DFT results

[r2SCAN+rVV10] Y₈Ge₃Te₄S [No. 166]: plasma frequency ω_p = 3.27 eV, rms band velocity at the Fermi level = 6.39 ×10⁵ m/s, bulk resistivity × electron mean free path = 29.9 ×10⁻¹⁶ Ω m², ω_p,min = 2.94 eV, maximum Drude plasma frequency = 3.42 eV, figure of merit ρλ along the optimal transport axis = 27.9 ×10⁻¹⁶ Ω m²